compound & symmetry & theory & result \\
\hline
Ag2PtBa5O & Cmc21, #36 & r2SCAN & density of states at the Fermi energy including spin-orbit interaction 0.53 per eV per atom \\
AuCu2Cs2Br6 & C2/m, #12 & r2SCAN+rVV10 & density of states at the Fermi energy including spin-orbit interaction 0.20 per eV per atom \\
In2Ir2La5 & Cmce, #64 & r2SCAN & density of states at the Fermi energy including spin-orbit interaction 0.74 per eV per atom \\
SnMnCdS4 & Imma, #74 & r2SCAN & density of states at the Fermi energy including spin-orbit interaction 0.06 per eV per atom \\
UCo2Ge2 & I4/mmm & r2SCAN & density of states at the Fermi energy including spin-orbit interaction 0.56 per eV per atom \\
Al2IrLi & Fm-3m, #225 & r2SCAN & density of states at the Fermi energy including spin-orbit interaction 0.38 per eV per atom; E_coh (SOC) 4.56 eV per atom \\
La2AlSn & P21/m & r2SCAN & density of states at the Fermi energy including spin-orbit interaction 0.45 per eV per atom \\
Pt5MoV4 & P4/mmm, #123 & r2SCAN & density of states at the Fermi energy including spin-orbit interaction 0.81 per eV per atom \\
Pt7MgAs2 & I4/mmm, #139 & r2SCAN & density of states at the Fermi energy including spin-orbit interaction 0.40 per eV per atom \\
Ca2PtSi & Amm2 & r2SCAN & density of states at the Fermi energy including spin-orbit interaction 0.52 per eV per atom; E_coh (SOC) 4.33 eV per atom \\
Mo2Pt9Cu & P4/mmm & r2SCAN & density of states at the Fermi energy including spin-orbit interaction 0.59 per eV per atom \\
YbV(AsO4)2 & C2/m & r2SCAN+U & density of states at the Fermi energy including spin-orbit interaction 0.47 per eV per atom \\
Li3PaU2Se6 & C2/m & r2SCAN & density of states at the Fermi energy including spin-orbit interaction 0.38 per eV per atom \\
Pt2MnSc & P4/mmm, #123 & r2SCAN & density of states at the Fermi energy including spin-orbit interaction 0.30 per eV per atom; E_coh (SOC) 5.41 eV per atom \\
Ir2Cr3N & P4132, #213 & r2SCAN & density of states at the Fermi energy including spin-orbit interaction 0.61 per eV per atom; E_coh (SOC) 4.96 eV per atom \\
BiAg5O5 & C2/m, #12 & r2SCAN & density of states at the Fermi energy including spin-orbit interaction 0.23 per eV per atom \\
Ga6Ni6Hf & Immm, #71 & r2SCAN & density of states at the Fermi energy including spin-orbit interaction 0.52 per eV per atom \\
ScHf2Zn9 & R-3m & r2SCAN & density of states at the Fermi energy including spin-orbit interaction 0.47 per eV per atom; E_coh (SOC) 2.72 eV per atom \\
Cu14IrNi & Amm2, #38 & r2SCAN & density of states at the Fermi energy including spin-orbit interaction 0.47 per eV per atom; E_coh (SOC) 4.06 eV per atom \\
Hf2CTe & R3m, #160 & r2SCAN & density of states at the Fermi energy including spin-orbit interaction 0.16 per eV per atom \\
Mo2W4VTa & P-4m2, #115 & r2SCAN & density of states at the Fermi energy including spin-orbit interaction 0.42 per eV per atom \\
HfZr3N & Cm & r2SCAN & density of states at the Fermi energy including spin-orbit interaction 0.41 per eV per atom; E_coh (SOC) 6.31 eV per atom \\
GaOsThY & Amm2, #38 & r2SCAN & density of states at the Fermi energy including spin-orbit interaction 0.71 per eV per atom \\
Co5WTi6 & Cmmm, #65 & r2SCAN & density of states at the Fermi energy including spin-orbit interaction 0.48 per eV per atom; E_coh (SOC) 5.20 eV per atom \\
Ta2FePt & P4/mmm & r2SCAN & density of states at the Fermi energy including spin-orbit interaction 0.55 per eV per atom; E_coh (SOC) 6.49 eV per atom \\
WMo4Al & C2/m & r2SCAN & density of states at the Fermi energy including spin-orbit interaction 0.51 per eV per atom \\
InIrLa3 & Cmmm, #65 & r2SCAN & density of states at the Fermi energy including spin-orbit interaction 0.60 per eV per atom \\
SnNiP & P21/c, #14 & r2SCAN & density of states at the Fermi energy including spin-orbit interaction 0.15 per eV per atom \\
Sn3AgHf5 & P63/mcm, #193 & r2SCAN & density of states at the Fermi energy including spin-orbit interaction 0.63 per eV per atom \\
Au2SnP2 & Cmcm & r2SCAN & density of states at the Fermi energy including spin-orbit interaction 0.34 per eV per atom \\
Au8Mg2Ca & C2/m, #12 & r2SCAN & density of states at the Fermi energy including spin-orbit interaction 0.24 per eV per atom \\
AlIrCoMn & F-43m, #216 & r2SCAN & density of states at the Fermi energy including spin-orbit interaction 0.31 per eV per atom; E_coh (SOC) 5.04 eV per atom \\